Crystal	Space group	Theory	Result
IrLaPd	Imma	HSE06	unit cell volume (12 atoms) 230.3 Å³
Nb3Mo2Cu2	R3m	PET-OMAD-S (machine-learned potential)	unit cell volume (hexagonal axes) 327.0 Å³; number of formula units Z 3; volume per atom 15.57 Å³
HfNb2W2Zr	Pmma	MACE-MPA-0 (machine-learned potential)	unit cell volume (12 atoms) 231.3 Å³
Cd3SSe3Zn	Cm	PBEsol	unit cell volume 409.9 Å³; number of formula units Z 2; volume per atom 25.62 Å³
HfNi2TiW2	Imm2	r2SCAN	unit cell volume 184.2 Å³; number of atoms in the cell 12; volume per atom 15.35 Å³
F4GaTl	Cmcm	r2SCAN+rVV10	unit cell volume (Z = 8) 684.5 Å³
Nb2Ti	Cmcm	HISS	unit cell volume (12 atoms) 210.7 Å³; volume per atom 17.56 Å³
ScCm(BO3)2	R-3	r2SCAN	unit cell volume (hexagonal axes, 30 atoms) 342.9 Å³